Calculated properties

Formula, Space group, Method, "Phonon-limited TCR at 300 K (r2SCAN, including any SOC correction) [% per K]"
tetragonal TlPt3As, "P4mm, no. 99", "Ziman's formula (on r²SCAN's electron-phonon coupling, with PBEsol's spin-orbit correction)", 0.346